{"compound": "HfO4Zr", "space_group": "Pc", "system": "O vacancy defect paired with La incorporated on the Zr sublattice, an ordered alloy", "method": "DFT (r2SCAN)", "transition level above valence band (+2/+1) [eV]": -0.20, "transition level above valence band (+1/0) [eV]": 3.15, "transition level above valence band (0/-1) [eV]": 3.80, "transition level above valence band (-1/-3) [eV]": 4.39}